DFT results

BaMg4GeSb2 in #123, element: Ba | PBEsol, harmonic, at constant volume | PBEsol harmonic phonon heat capacity C_V at 298 K: 188.8 J/(mol K)
Li2TaP2 in #164 | PBEsol, harmonic, at constant volume | PBEsol harmonic phonon heat capacity C_V at 298 K: 104.0 J/(mol K)
ZrN in P4/nmm | PBEsol, harmonic, at constant volume | PBEsol harmonic phonon heat capacity C_V at 298 K: 41.4 J/(mol K) [experiment: ZrN (cubic, Fm-3m): heat capacity 42 J/(mol K)]
UMoB4 in #191 | PBEsol, harmonic, at constant volume | PBEsol harmonic phonon heat capacity C_V at 298 K: 98.4 J/(mol K)
Zr3Nb2Ge3B in P63/mcm | PBEsol, harmonic, at constant volume | PBEsol harmonic phonon heat capacity C_V at 298 K: 200.7 J/(mol K)
Ni2MnO4 in Cmmm | PBEsol, harmonic, at constant volume | PBEsol harmonic phonon heat capacity C_V at 298 K: 135.8 J/(mol K)
K2TlAg3S3 in #63 | PBEsol, harmonic, at constant volume | PBEsol harmonic phonon heat capacity C_V at 298 K: 214.2 J/(mol K)
La3ZrSb5 in #193 | PBEsol, harmonic, at constant volume | PBEsol harmonic phonon heat capacity C_V at 298 K: 218.7 J/(mol K)
LiGaH4 in #88 | PBEsol, harmonic, at constant volume | PBEsol harmonic phonon heat capacity C_V at 298 K: 78.6 J/(mol K)
Ti2CN in #166, element: Ti | PBEsol, harmonic, at constant volume | PBEsol harmonic phonon heat capacity C_V at 298 K: 70.0 J/(mol K)
CsKNaSb in F-43m, element: Na | PBEsol, harmonic, at constant volume | PBEsol harmonic phonon heat capacity C_V at 298 K: 98.0 J/(mol K)
Ra2SrF6 in #71 | PBEsol, harmonic, at constant volume | PBEsol harmonic phonon heat capacity C_V at 298 K: 209.7 J/(mol K)
half-Heusler TiIrSb in #216, element: Sb | PBEsol, harmonic, at constant volume | PBEsol harmonic phonon heat capacity C_V at 298 K: 69.6 J/(mol K)
TaAu2 in #139, element: Au | PBEsol, harmonic, at constant volume | PBEsol harmonic phonon heat capacity C_V at 298 K: 72.9 J/(mol K)
La3Ru in #62 | PBEsol, harmonic, at constant volume | PBEsol harmonic phonon heat capacity C_V at 298 K: 98.8 J/(mol K)
ReRuOs2 in #25, element: Ru | PBEsol, harmonic, at constant volume | PBEsol harmonic phonon heat capacity C_V at 298 K: 93.6 J/(mol K)
NaVMoO6 in #143 | PBEsol, harmonic, at constant volume | PBEsol harmonic phonon heat capacity C_V at 298 K: 165.6 J/(mol K)
cubic LiZnSb, element: Sb | PBEsol, harmonic, at constant volume | PBEsol harmonic phonon heat capacity C_V at 298 K: 70.2 J/(mol K)
Zn2GaSbN4 in #82, element: Sb | PBEsol, harmonic, at constant volume | PBEsol harmonic phonon heat capacity C_V at 298 K: 148.8 J/(mol K)
rock-salt LaTe | PBEsol, harmonic, at constant volume | PBEsol harmonic phonon heat capacity C_V at 298 K: 48.8 J/(mol K)
AcTe in #225 | PBEsol, harmonic, at constant volume | PBEsol harmonic phonon heat capacity C_V at 298 K: 49.0 J/(mol K)
KRh2B2 in #139, element: K | PBEsol, harmonic, at constant volume | PBEsol harmonic phonon heat capacity C_V at 298 K: 100.5 J/(mol K)
CsTaB2O6 in #31 | PBEsol, harmonic, at constant volume | PBEsol harmonic phonon heat capacity C_V at 298 K: 164 J/(mol K)
PrPd2H2 in P6/mmm | PBEsol, harmonic, at constant volume | PBEsol harmonic phonon heat capacity C_V at 298 K: 90.5 J/(mol K)